DFT results

| compound | symmetry | method | reflectance at a wavelength of 450 nm [%] | reflectance at a wavelength of 550 nm [%] | reflectance at a wavelength of 633 nm [%] | reflectance at a wavelength of 650 nm [%] |
|---|---|---|---|---|---|---|
| Pt6GaSi | I-42m | DFT-r2SCAN | 57 | 58 | 57 | 56 |
| La6SnGe | P4/mmm | DFT-r2SCAN | 53 | 61 | 61 | 60 |
| PdGa2Al8 | C2/m | DFT-r2SCAN | 83 | 82 | 83 | 83 |
| Ni2Te3 | R-3c | DFT-r2SCAN | 55 | 61 | 67 | 67 |
| Dy4CrGa12 | Im-3m | DFT-r2SCAN | 61 | 60 | 62 | 63 |